1. tetragonal Y₂Zn₄GaAl₃ intermetallic (No. 115), neutral Y self-interstitial, 30-atom host supercell, chemical potentials taken from the elemental phases: optB88-vdW (remark: doubtful: it includes the strain energy of another functional's geometry) formation energy E_f 3.91 eV
2. trigonal tantalum chromium aluminum carbide (Ta₃CrAl₂C₂) (No. 156), neutral Al-on-Ta antisite (site 3 of 3), 32-atom host supercell, chemical potentials taken from the elemental phases: DFT (r2SCAN) formation energy E_f 1.61 eV
3. monoclinic Sr₃In₈Sn₃ intermetallic (No. 12), neutral vacancy on the Sn sublattice (10-fold site), 28-atom host supercell, chemical potentials taken from the elemental phases: hybrid DFT (HSE06) (remark: doubtful: it includes the strain energy of another functional's geometry) formation energy E_f -0.16 eV
4. monoclinic sodium thallium iron oxide (Na₂TlFeO₄) (No. 10), neutral vacancy on the O sublattice (6-fold site), 32-atom host supercell, chemical potentials taken from the elemental phases: DFT (r2SCAN) formation energy E_f 2.54 eV
5. triclinic CHf₄N₅Ti₂ (No. 1), neutral vacancy on the Hf sublattice (site 2 of 4), 24-atom host supercell, chemical potentials taken from the elemental phases: SCAN+rVV10 (remark: doubtful: it includes the strain energy of another functional's geometry) formation energy E_f 3.27 eV
6. KLiSO4 (P63), neutral Li vacancy, 42-atom cell, from the pure elements: SevenNet-0 (machine-learned potential) formation energy E_f 4.30 eV
7. MnAgZn (P4/nmm), neutral C interstitial, 24-atom cell, from the pure elements: DFT (LDA) (remark: doubtful: it includes the strain energy of another functional's geometry) formation energy E_f 2.54 eV
8. MgMnRh2 (P4/mmm), neutral Rh-on-Mg antisite, 32-atom cell, from the pure elements: PET-OMat-S (machine-learned potential) formation energy E_f 1.54 eV